Simulation summary

Calculations on Am(IO3)3 (P21/c) with r2SCAN shifted to the HSE06 gap yield a refractive index at 589 nm for light polarized along b of 1.88, a refractive index at 35° from [001] at a wavelength of 589 nm of 1.92 and a real part of the refractive index at 589 nm with the electric field 44° off the a axis of 1.97.